First-principles data

crystal, space group, theory, result
YRh4Ga6 intermetallic, No. 187, r²SCAN, reflectance (λ = 450 nm) 56 %; reflectance (λ = 550 nm) 54 %; reflectance (λ = 633 nm) 60 %; reflectance (λ = 650 nm) 60 %
Ca3Tm2UN6, C2/m, r²SCAN, closest U–N contact distance 2.21 angstrom; closest Tm–N contact distance 2.38 angstrom; closest Ca–N contact distance 2.50 angstrom